## pyrochlore Cd2Re2O7
r2SCAN+D3 results
remark: in its own antiferromagnetic order
total magnetic moment: 0.00 μB per formula unit

## rhombohedral NbCo2Pd (R-3m, rhombohedral)
DFT-r2SCAN results
total spin moment: 0.00 μB per formula unit

## tetragonal BaSr2PbF8 (I4/mmm, tetragonal)
DFT-r2SCAN results
magnetic moment per formula unit: 0.00 μB

## trigonal SrSiBH (P3m1, trigonal)
DFT-r2SCAN results
magnetic moment: 0.00 μB/formula unit